[r2SCAN+rVV10] Sr3SnS4 (Pm-3m): volume of the unit cell (Z = 1) = 212.0 Å³